Computed values

At the r2SCAN+rVV10 level, CaEuTe2 in R-3m, rhombohedral shows a unit cell volume (hexagonal axes) of 399.8 Å³ and a number of atoms in the cell of 12. At the r2SCAN+rVV10 level, C6H12N2O7Te in P-1, triclinic shows a unit cell volume of 501.2 Å³, a number of atoms in the cell of 56 and a volume per atom of 8.950 Å³. At the PET-OMat-S (machine-learned potential) level, Ba3SrW2O6F8 in P1, triclinic shows a unit cell volume of 323.1 Å³ and a number of atoms in the cell of 20. According to r2SCAN, SnW2O8 in P2/c, monoclinic has a unit cell volume of 270.8 Å³, a number of formula units Z of 2 and a volume per atom of 12.31 Å³. According to r2SCAN+SOC, WRh3Al2 in P4/mmm, tetragonal has a unit cell volume (6 atoms) of 81.82 Å³ and a volume per atom of 13.64 Å³. According to PET-OMat-S (machine-learned potential), B2 NiMn in Pm-3m, cubic has a unit cell volume (2 atoms) of 24.71 Å³. According to r2SCAN, hcp Ag in P63/mmc has a unit cell volume of 34.64 Å³ and a number of atoms in the cell of 2. According to PET-MAD-S 1.6 (machine-learned potential), CdZnSSe in P3m1, trigonal has a unit cell volume of 288.5 Å³ and a number of atoms in the cell of 12. At the SCAN+rVV10 level, wurtzite HgS in P63mc shows a unit cell volume (Z = 2) of 101.9 Å³ and a volume per atom of 25.48 Å³. According to PBE, V3Cr4Si2B10 in Cmmm has a unit cell volume of 319.6 Å³ and a number of atoms in the cell of 38. According to r2SCAN+rVV10, RuReCl6 in Pnnm, orthorhombic has a unit cell volume of 371.8 Å³, a number of formula units Z of 2 and a volume per atom of 23.24 Å³. According to SevenNet-0 (machine-learned potential), Sc3Ge in Pm-3m has a unit cell volume (4 atoms) of 82.60 Å³. According to r2SCAN, Cd6S3Se2Te in P-4m2 has a unit cell volume (Z = 1) of 336.4 Å³. According to PBEsol, Sc3Zn4Si2 in P-62m has a unit cell volume (Z = 1) of 144.4 Å³. At the rev-vdW-DF2 level, GeSb2S2Te2 in R3m, rhombohedral shows a unit cell volume (hexagonal axes) of 566.9 Å³ and a number of formula units Z of 3. At the HISS+SOC level, Ba3NF3 in P21/m shows a unit cell volume of 317.6 Å³, a number of formula units Z of 2 and a volume per atom of 22.69 Å³.